We ran SevenNet-l3i5 (machine-learned potential) on WSbO5 (Pnma) and found that its volume of the unit cell (Z = 4) is 494.5 Å³. When Cu5Zn8 (I-43m, no. 217) is calculated with r2SCAN, the volume of the unit cell (Z = 4) is 667.2 Å³. We ran PET-MAD-S 1.6 (machine-learned potential) on Ti6InSn (P-6m2, no. 187) and found that its volume of the unit cell (Z = 1) is 143.5 Å³ and its volume per atom is 17.94 Å³. When C10H24N2NiO6 (C2, no. 5) is calculated with r²SCAN+rVV10, the volume of the unit cell (Z = 2) is 731.9 Å³ and the volume per atom is 8.510 Å³. We ran HSE06 on Mg3GaN (Pm-3m, no. 221) and found that its volume of the unit cell is 77.94 Å³, its number of formula units Z is 1 and its volume per atom is 15.59 Å³. When C8H8OSe2 (P-1) is calculated with r²SCAN+D3(BJ), the volume of the unit cell (Z = 2) is 409.3 Å³ and the volume per atom is 10.77 Å³. We ran r2SCAN on Ta3Nb5N8 (P3m1, no. 156) and found that its volume of the unit cell is 173.5 Å³, its number of formula units Z is 1 and its volume per atom is 10.85 Å³. We ran r2SCAN on V3CrIr4 (Cmmm) and found that its volume of the unit cell (Z = 2) is 218.9 Å³ and its volume per atom is 13.68 Å³. We ran vdW-DF-cx on YFe2Si2 (I4/mmm) and found that its volume of the unit cell is 145.3 Å³ and its number of formula units Z is 2. We ran r2SCAN on Pd3Sb (Cmcm, no. 63) and found that its volume of the unit cell is 263.0 Å³ and its number of formula units Z is 4. When La4CuP4O (Cm, no. 8) is calculated with r²SCAN+rVV10, the volume of the unit cell is 930.0 Å³, the number of formula units Z is 4 and the volume per atom is 23.25 Å³. When Ba2La2O2SeS2 (C2/m) is calculated with r2SCAN, the volume of the unit cell is 484.7 Å³, the number of formula units Z is 2 and the volume per atom is 26.93 Å³. When ordered MgInI1.5Br0.5Cl (Fmmm, no. 69) is calculated with MACE-MPA-0 (machine-learned potential), the volume of the unit cell (40 atoms) is 1290 Å³. When Rb2LiSbI6 (Fm-3m, no. 225) is calculated with r2SCAN, the volume of the unit cell (40 atoms) is 1699 Å³. When La2RhIn6Sn2 (P4/mmm, no. 123) is calculated with r2SCAN, the volume of the unit cell (Z = 1) is 279.6 Å³. We ran MS2 on SiGe (Fmmm, no. 69) and found that its volume of the unit cell is 361.3 Å³ and its number of formula units Z is 8. When K2Cr3Te6 (C2/m, no. 12) is calculated with r²SCAN+rVV10, the volume of the unit cell is 671.0 Å³ and the number of formula units Z is 2. We ran TM on NiSe (P42/mmc, no. 131) and found that its volume of the unit cell (4 atoms) is 72.53 Å³. We ran PBE on Hg3P2 (Pn-3m) and found that its volume of the unit cell (10 atoms) is 258.4 Å³. When Ca2CuTaO6 (P21/c, no. 14) is calculated with r²SCAN+U, the volume of the unit cell (Z = 2) is 228.8 Å³. When Mn12Zn3InC4 (Im-3m, no. 229) is calculated with PBE, the volume of the unit cell (Z = 2) is 469.6 Å³. We ran PET-OMat-S (machine-learned potential) on MgLaCu2Al (I-4m2) and found that its volume of the unit cell (Z = 2) is 199.5 Å³ and its volume per atom is 19.95 Å³. When LuHfIr2Ge (Imm2, no. 44) is calculated with PBE, the volume of the unit cell is 187.8 Å³, the number of atoms in the cell is 10 and the volume per atom is 18.78 Å³. When PbBi2Ta2O9 (I4/mmm) is calculated with SCAN, the volume of the unit cell is 375.5 Å³, the number of atoms in the cell is 28 and the volume per atom is 13.41 Å³. When CaPtO3 (P6322, no. 182) is calculated with SevenNet-0 (machine-learned potential), the volume of the unit cell is 142.1 Å³ and the number of formula units Z is 2. When Sc2NbAlC2 (P63/mmc, no. 194) is calculated with revTPSS, the volume of the unit cell is 177.7 Å³ and the number of formula units Z is 2. When Mg3S2Se (R3m, no. 160) is calculated with LDA, the volume of the unit cell (hexagonal axes) is 414.9 Å³, the number of formula units Z is 3 and the volume per atom is 23.05 Å³. When Lu15Ga5Sn4 (Cmcm, no. 63) is calculated with r2SCAN, the volume of the unit cell is 2395 Å³ and the number of formula units Z is 4. When Mo4HfSiN2 (P-6m2, no. 187) is calculated with vdW-DF3-opt2, the volume of the unit cell is 109.1 Å³ and the number of formula units Z is 1. We ran PBEsol on rock-salt PbTe (Fm-3m) and found that its volume of the unit cell (Z = 4) is 267.5 Å³. We ran PET-MAD-S 1.6 (machine-learned potential) on SiGe5P8 (Pm, no. 6) and found that its volume of the unit cell is 320.9 Å³ and its number of formula units Z is 1. When antifluorite Ag2Te (Fm-3m, no. 225) is calculated with r2SCAN, the volume of the unit cell is 300.2 Å³, the number of formula units Z is 4 and the volume per atom is 25.01 Å³.